Calculated properties

crystal & space group & method & remark & result \\
\hline
Ni$_2$Ba$_2$O$_5$ & I4$_1$/amd & GGA-PBEsol & - & cell volume 536.4 Å³; number of atoms in the cell 36 \\
PdV$_3$N & Pm$\bar{3}$m & HSE & - & cell volume 58.80 Å³; number of formula units Z 1; volume per atom 11.76 Å³ \\
ZnSnSe$_2$ & P3m1 & PET-OMAD-S+D3(BJ) (machine-learned potential) & - & cell volume 202.8 Å³; number of atoms in the cell 8 \\
VTi$_4$N$_4$ & I4/m & r²SCAN & - & cell volume 185.4 Å³; number of formula units Z 2 \\
InNaH$_4$ & I4$_1$/a & r²SCAN & - & cell volume (24 atoms) 318.7 Å³ \\
SrGe2 & P63mc & r2SCAN+rVV10 & - & cell volume (6 atoms) 154.0 Å³ \\
Sr$_5$N$_2$Se$_2$ & C2/m & HSE & - & cell volume (18 atoms) 476.6 Å³; volume per atom 26.48 Å³ \\
Mo$_2$NbKSi$_6$N$_{12}$ & P6$_3$/mcm & r²SCAN & - & cell volume 529.3 Å³; number of formula units Z 2 \\
NiSc$_2$Mg & P4/mmm & r²SCAN & - & cell volume 78.00 Å³; number of atoms in the cell 4 \\
ZrCu$_2$Tl$_2$Se$_4$ & C2/m & SevenNet-0 (machine-learned potential) & - & cell volume (18 atoms) 435.0 Å³ \\
PbLaLiP$_2$ & Pmmm & GGA-PBE & - & cell volume (5 atoms) 111.0 Å³ \\
GeSn$_2$Si & Cm & SOGGA & - & cell volume 463.4 Å³; number of formula units Z 4; volume per atom 28.96 Å³ \\
TaNb3C4 & Cmmm & r²SCAN & - & cell volume 179.5 Å³; number of formula units Z 2 \\
SnGeSi$_4$ & Cm & GFN1-xTB (tight binding) & - & cell volume (12 atoms) 283.9 Å³ \\
Co$_5$Pt$_6$Si & Cmmm & GGA-PBEsol & - & cell volume 312.4 Å³; number of atoms in the cell 24 \\
CuPtF$_4$ & Immm & r²SCAN & - & cell volume 158.2 Å³; number of formula units Z 2 \\
CdPb$_3$SeTe$_3$ & Pmmm & PET-OMat-S (machine-learned potential) & - & cell volume 259.2 Å³; number of atoms in the cell 8 \\
Pd$_2$RhCe & P4/mmm & r²SCAN & - & cell volume (4 atoms) 68.48 Å³; volume per atom 17.12 Å³ \\
PtSmSi$_3$ & Fmm2 & GGA-PBE & doubtful: the pseudopotential, basis or grid may have caused an error & cell volume (20 atoms) 360.7 Å³; volume per atom 18.04 Å³ \\
NaBeAs & P4/nmm & r²SCAN & - & cell volume (6 atoms) 103.3 Å³ \\
chalcopyrite CdGeP2 & I-42d & GGA-PBE & - & cell volume 374.0 Å³; number of formula units Z 4 \\
CdZr$_3$C & Pm$\bar{3}$m & PET-MAD-S 1.6 (machine-learned potential) & - & cell volume (5 atoms) 94.48 Å³; volume per atom 18.90 Å³ \\
CrMgCl$_6$ & R$\bar{3}$ & r²SCAN & - & cell volume (hexagonal axes) 514.6 Å³; number of formula units Z 3 \\
PtScMg & Pnma & GGA-PBEsol & - & cell volume 223.3 Å³; number of formula units Z 4 \\
Zn2NCl & R3m & PET-OMat-S+D3(BJ) (machine-learned potential) & - & cell volume (hexagonal axes) 198.7 Å³; number of formula units Z 3 \\
Zn$_2$Cs$_2$SbP & Pmma & PET-OMAD-S (machine-learned potential) & - & cell volume 375.0 Å³; number of atoms in the cell 12 \\
SnSi$_3$ & P$\bar{4}$m2 & HSE & - & cell volume 93.13 Å³; number of formula units Z 1; volume per atom 23.28 Å³ \\
Co$_6$WTa & P4/mmm & GGA-PBEsol & - & cell volume 90.94 Å³; number of formula units Z 1 \\
Ca2Pt2Al & Immm & r²SCAN & - & cell volume 212.3 Å³; number of atoms in the cell 10; volume per atom 21.23 Å³ \\
RbAgF3 & Pm-3m & r²SCAN & - & cell volume 82.32 Å³; number of atoms in the cell 5 \\
Rh$_2$Fe$_3$ & I4/mmm & r²SCAN & - & cell volume 130.8 Å³; number of atoms in the cell 10 \\
InCu$_6$Ge & P4/mmm & HSE & - & cell volume 108.0 Å³; number of atoms in the cell 8; volume per atom 13.50 Å³ \\